Computed values

When monoclinic BaLaMgSbO6 in No. 7 is calculated with r²SCAN, the cell volume (20 atoms) is 263.0 Å³.
When B20 PtAl in No. 198 is calculated with MS-PBEl, the cell volume (8 atoms) is 115.8 Å³.
We ran SevenNet-l3i5+D3(BJ) (machine-learned potential) on 3R-MoSe2 and found that its cell volume (hexagonal axes, Z = 3) is 178.9 Å³.
We ran r²SCAN+rVV10 on rhombohedral Na3Bi3PaTe8 in No. 166 and found that its cell volume (hexagonal axes, Z = 3) is 1540 Å³ and its volume per atom is 34.23 Å³.
When rhombohedral CsRb2Na3As2 in No. 166 is calculated with r²SCANh, the cell volume (hexagonal axes) is 913.0 Å³ and the number of formula units Z is 3.
When Tl2MnSnTe4 in I-42m is calculated with GGA-PBEsol, the cell volume is 485.5 Å³, the number of atoms in the cell is 16 and the volume per atom is 30.35 Å³.
We ran r²SCAN on trigonal Zr2AsN2 in No. 164 and found that its cell volume is 78.00 Å³ and its number of formula units Z is 1.
We ran r²SCAN+U on Zn2FeScO5 in Pnnm and found that its cell volume is 418.3 Å³ and its number of atoms in the cell is 36.
We ran r²SCAN+rVV10 on monoclinic Sn4SeS5 in No. 6 and found that its cell volume is 235.9 Å³ and its number of atoms in the cell is 10.
When tetragonal Ti6Si2C in No. 123 is calculated with r²SCAN, the cell volume is 131.8 Å³ and the number of atoms in the cell is 9.
We ran PET-OMAD-S (machine-learned potential) on hexagonal Nb2CN in No. 187 and found that its cell volume (Z = 1) is 43.91 Å³.
We ran r²SCAN+U on orthorhombic Ruddlesden–Popper La4Ni3O10 in No. 64 and found that its cell volume (Z = 4) is 835.7 Å³ and its volume per atom is 12.29 Å³.
We ran r²SCAN on orthorhombic CoPt3O6 in No. 65 (remark: not the ground state) and found that its cell volume (Z = 2) is 222.8 Å³.
We ran r²SCAN on monoclinic V8Ga2P in No. 12 and found that its cell volume is 291.1 Å³ and its number of atoms in the cell is 22.
We ran r²SCAN on trigonal Ca2GdO3 in No. 164 and found that its cell volume is 83.88 Å³, its number of atoms in the cell is 6 and its volume per atom is 13.98 Å³.
We ran GGA-PBEsol on LiLaGeP2 in Pmmm and found that its cell volume (5 atoms) is 94.01 Å³.